Simulation summary

We ran revTPSS on Sc3Ru2Zn [P4/mmm] and found that its total magnetic moment is 0.00 μB per formula unit.

When Ta2Co3Rh3 [Im-3m] is calculated with r2SCAN meta-GGA, the total magnetic moment is 3.30 μB per formula unit.

We ran r2SCAN meta-GGA on spinel-type lithium orthomolybdate and found that its total magnetic moment is 0.00 μB per formula unit.

We ran TASK on CuPtFe [Imm2, #44] and found that its total magnetic moment is 3.61 μB per formula unit.

When Ru<sub>3</sub>TiGe<sub>2</sub> [P-3m1, #164] is calculated with r2SCAN meta-GGA, the total magnetic moment is 0.00 μB per formula unit.

When OsRu<sub>2</sub>CeB<sub>2</sub> [Cmmm, #65] is calculated with r2SCAN meta-GGA, the total magnetic moment is 0.00 μB per formula unit.

We ran r2SCAN+D3(BJ) on Pb<sub>3</sub>VHfS<sub>10</sub> [P3m1, #156] (remark: another spin order may be lower) and found that its total magnetic moment is 1.00 μB per formula unit.

When cubic Laves phase Al<sub>2</sub>Tm is calculated with r2SCAN meta-GGA (remark: 4f moments left out), the total magnetic moment is 0.00 μB per formula unit.